Simulation summary

| Formula | Space group | Case | experiment | Theory | Remark | Result |
|---|---|---|---|---|---|---|
| tetragonal PbTiO3 | P4mm | N on O's site, site 2c at 0.5 0 0.35 | - | r2SCAN with HSE06 band edges | - | triple donor level (+2/+3) above Ev 0.33 eV; triple donor level (+2/+3) below Ec 2.73 eV |
| Sn4Ca4Ba3 | Immm, no. 71 | - | - | r2SCAN shifted to the HSE06 gap | - | long-wavelength limit of the optical refractive index n∞ 3.74; electronic dielectric constant 14.0; optical constant n at 589 nm 4.64; birefringence Δn at long wavelengths 0.453; refractive-index anisotropy at 589 nm 1.631; E_onset (direct absorption, α = 1/μm) 0.61 eV |
| YNb2Fe9 | R-3m | - | - | r²SCAN | - | net spin moment 1.52 μ_B/atom |
| Co2Zr2HfSc2 | P1, no. 1 | - | - | r²SCAN | - | average volume per atom 19.4 Å^3/atom |
| SnIn3 | Immm, no. 71 | - | - | r²SCAN | - | tin electric field gradient (Vzz) -3.38 ×10²¹ V/m²; asymmetry parameter of the electric field gradient at Sn 0.34 |
| Sn4Rh6B(10-10) | P63/mmc, no. 194 | Rh2Sn3-terminated, with 4 Rh beneath | - | r²SCAN | - | azimuthally averaged tensile surface stress 0.8 N/m |
| Ti9O2N4 | P-3c1, no. 165 | - | - | PBEsol+DMFT at 600 K | - | magnetic-ion contribution to the states at the poorer edge of the DMFT gap (0 if there is no gap or a wide band sets it) 0.00 % |
| PdY2Se | Cmcm, no. 63 | - | - | r²SCAN | - | reflectivity (450 nm) 29 %; reflectivity (550 nm) 41 %; reflectivity (633 nm) 42 %; reflectivity (650 nm) 43 % |
| Bi3Sc5N | P63/mcm, no. 193 | - | - | r²SCAN | - | calculated band gap in the presence of spin-orbit coupling 0.00 eV |
| ordered AuGa1.5Al0.5 | P-4m2, no. 115 | - | - | r²SCAN | - | real part of the relative permittivity at 633 nm -4.4; imaginary part of the dielectric constant at a wavelength of 633 nm 13 |
| AsTe | P-1, no. 2 | evaluated at temperature T = 300 K | - | r2SCAN+rVV10 | - | phonon thermal conductivity along the a axis 1.3 W/m·K; lattice thermal conductivity along the b axis 0.66 W/m·K; κL,c 0.74 W/m·K |
| ordered Hf0.5Ti0.5C | R-3m, no. 166 | - | - | r²SCAN | - | bulk modulus 250 GPa |
| Ta1.5Mo1.5B2 | P4/mbm, no. 127 | random solid solution | - | r²SCAN | - | energy of mixing -26.7 meV/atom; regular-solution interaction parameter -0.178 eV per shared site; ρ_calc 12.14 g cm⁻³; (V − V_Vegard)/V_Vegard 0.0 % |
| SnMgN2 | Pna21, no. 33 | Sn antisite on the N site, position 4a, x/a = 0.09, y/b = 0.13, z/c = 0.38 | - | DD-RSH-CAM | further charges may be stable | transition level (+1/+3) below Ec 0.76 eV; donor level (0/+1) above Ev 2.00 eV; donor level (0/+1) below Ec 0.70 eV |
| NbCu | P4/mmm | - | - | LDA | - | ΔEf 0.09 eV/atom |
| PuFr2Cl6 | P-3m1, no. 164 | - | - | r2SCAN+rVV10 | - | average volume per atom 32.5 Å^3/atom |
| Ti6Zr2HfCN2 | Cm, no. 8 | - | - | HSE03 | - | calculated band gap 0.00 eV |
| C40 VSi2 | P6422, no. 181 | - | - | HSE06 | - | D(E) averaged from about 0.2 eV below to about 0.2 eV above EF 0.360 states/eV per atom |
| C14H24F4N4Ti | P-1, no. 2 | - | - | r2SCAN+rVV10 shifted to the HSE06 gap | - | E_onset (direct absorption, α = 1/μm) 3.52 eV; calculated onset energy in excess of the band gap Eg 0.01 eV; E_onset (direct absorption, α = 10/μm) 3.55 eV; direct contribution to the absorption coefficient at 589 nm 0.00 per μm; photovoltaic efficiency limit of a 0.5 μm film from direct optical transitions 1.2 % |
| ZnGeTeO6 | P312 | - | - | HSE06 | - | net spin moment 0.00 μ_B/atom |
| InPt6Co | P4/mmm, no. 123 | - | - | OFR2 | not the ground state | D(E) averaged from about 0.2 eV below to about 0.2 eV above EF 1.042 states/eV per atom; spin polarization P close to the Fermi level -14.31 %; maximum local spin moment 2.116 μB |
| CrAsSe | P213 | - | - | r²SCAN | - | As–Se nearest-neighbor distance 2.43 Å; Cr–As nearest-neighbor distance 2.54 Å |
| SnIn2Rh | Cmcm, no. 63 | - | - | r²SCAN | - | PDOS(EF) of rhodium 4d orbitals per eV per atom of Rh 0.32; PDOS(EF) of indium 5s orbitals per eV per atom of In 0.056; PDOS(EF) of indium 5p orbitals per eV per atom of In 0.25; PDOS(EF) of tin 5s orbitals per eV per atom of Sn 0.096; PDOS(EF) of tin 5p orbitals per eV per atom of Sn 0.23 |
| Au15Pd | P-6m2, no. 187 | - | - | r²SCAN | - | Au–Au nearest-neighbor distance 2.85 Å; Pd–Au nearest-neighbor distance 2.86 Å |
| CsEuPSe4 | P21/m | - | - | r2SCAN+rVV10 | - | shear modulus μ 6.0 GPa; Young's modulus 16.1 GPa; Poisson's coefficient ν 0.35; ρ_calc 4.89 g cm⁻³; B 17.3 GPa; universal anisotropy 13 |
| Sn3ZnSr2 | P63/mmc, no. 194 | - | - | r²SCAN | - | C_abs/V of a small sphere in water (400–700 nm) 11 μm²/μm³; C_abs/V of a small sphere in water (700–1350 nm) 1.9 μm²/μm³ |
| Bi2O6S | C2/c, no. 15 | Zr at the Bi position, at the chemical potential limit most favorable to the defect | - | r2SCAN with HSE06 band edges | further charges may be stable | formation energy with the Fermi level at midgap 0.47 eV |
| Cd2BiAcO6 | R3, no. 146 | - | - | r²SCAN | - | average volume per atom 15.2 Å^3/atom |
| W3S4Te2 | Cm, no. 8 | Mo at the W position (next to 5 S and 1 Te), substitution level 1/9 | - | rVV10 | - | substitution energy E_sub -0.34 eV |
| DyNiGe2 | Cmcm | - | - | r²SCAN | - | real part of the relative permittivity at 633 nm 1.9; imaginary part of the dielectric constant at a wavelength of 633 nm 16 |
| Ga2S3 | I41md | no spin | Ga2S3 (Cc): formation enthalpy -122.8 kcal/mol (298 K) | r²SCAN | - | ΔEf -0.79 eV/atom |
| LiPd2Pt | Cmmm | - | - | r²SCAN | - | shear modulus μ 67 GPa; Young's modulus 176 GPa |